{"compound": "tetragonal MoTa6", "space_group": "I4/mmm", "method": "OFR2", "volume of the conventional unit cell (14 atoms) [Å³]": 243.7, "volume per atom [Å³]": 17.41}
{"compound": "LuAlCl6", "space_group": "C2", "method": "optB88-vdW", "volume of the conventional unit cell (16 atoms) [Å³]": 401.7, "volume per atom [Å³]": 25.10}
{"compound": "monoclinic Sn2BaTl2Te4", "space_group": "C2/m", "method": "DFT (r2SCAN)", "volume of the conventional unit cell (18 atoms) [Å³]": 668.0}
{"compound": "KInP2S7", "space_group": "C2", "method": "DFT (r2SCAN)", "volume of the conventional unit cell (Z = 2) [Å³]": 564.1}
{"compound": "Li2HgSiS2Se2", "space_group": "C2", "method": "B3LYP+SOC", "volume of the conventional unit cell (16 atoms) [Å³]": 369.3}
{"compound": "rhombohedral Ge2STe", "space_group": "R3m", "method": "DFT (LDA)", "volume of the conventional unit cell (hexagonal axes) [Å³]": 271.4, "number of formula units Z": 3, "volume per atom [Å³]": 22.62}
{"compound": "tetragonal Ga5TlHg2Ac2", "space_group": "P-4m2", "method": "DFT (PBEsol)", "volume of the conventional unit cell (Z = 1) [Å³]": 230.2}
{"compound": "TaGa2Al", "space_group": "I4/mmm", "method": "hybrid DFT (HSE06)", "volume of the conventional unit cell (8 atoms) [Å³]": 124.4}
{"compound": "trigonal Mg2CaSb2", "space_group": "P-3m1", "method": "PET-MAD-S 1.6 (machine-learned potential)", "volume of the conventional unit cell [Å³]": 142.1, "number of atoms in the cell": 5}
{"compound": "trigonal MnTl4S3", "space_group": "P3m1", "method": "DFT (r2SCAN)", "volume of the conventional unit cell (Z = 2) [Å³]": 472.0, "volume per atom [Å³]": 29.50}
{"compound": "tetragonal HfZnCu2Se4", "space_group": "I-42m", "method": "DFT (PBE)", "volume of the conventional unit cell [Å³]": 380.3, "number of atoms in the cell": 16}
{"compound": "orthorhombic Au4LaCa", "space_group": "Imm2", "method": "HISS", "volume of the conventional unit cell [Å³]": 283.2, "number of formula units Z": 2, "volume per atom [Å³]": 23.60}